Ho$_4$LiGe$_4$ in Pnma, #62 by DFT-r2SCAN -> formation energy -0.94 eV/atom
WAl2 in Cmcm by RPA@r2SCAN -> formation energy -0.12 eV/atom
In$_2$TeSe$_2$ in Cc, #9 by DFT-r2SCAN -> formation energy -0.60 eV/atom
RbGeBr3 in Pna21 by r2SCAN+rVV10 -> formation energy -1.19 eV/atom
NaN3 in R-3m, started as R3m by DFT-PBEsol -> formation energy -0.18 eV/atom; vs lab value: formation enthalpy 21.7 kJ/mol (298.15 K)
Sc6AuGa3 in P21/m by DFT-r2SCAN -> formation energy -0.58 eV/atom
Rh3CoGa2 in P-3m1 by DFT-r2SCAN -> formation energy -0.52 eV/atom
KNO$_2$ in Cm, #8 by PBEsol+D3(BJ) -> formation energy -1.16 eV/atom; vs lab value: formation enthalpy -0.9592 eV/atom (monoclinic, 298 K)
SnBaS$_2$ in P2$_1$/c, #14 by HSE06+D3 -> formation energy -1.53 eV/atom
Ba3Sc4O9 in R-3 by DFT-r2SCAN -> formation energy -3.53 eV/atom
Sc4Au4Sn3Ge in P-43m by DFT-PBEsol -> formation energy -0.80 eV/atom
Lu$_7$CsS$_{11}$ in Cmce, #64 by vdW-DF3-opt2 -> formation energy -2.10 eV/atom
Ca$_3$P$_2$O$_8$ in R-3, #148 by DFT-r2SCAN -> formation energy -3.12 eV/atom; vs lab value: Ca3P2O8 (β, R3c): formation enthalpy -4120.8 kJ/mol, or -3.2853 eV/atom (single crystal, 298 K)
ZrGaRbBr$_6$ in P-31c, #163 by r2SCAN+rVV10 -> formation energy -1.44 eV/atom
Cu$_3$Ge$_2$Sb in P6$_3$/mmc, #194 by DFT-r2SCAN -> formation energy 0.11 eV/atom
PdPmSb in F-43m, #216 by r2SCAN+rVV10 -> formation energy -1.24 eV/atom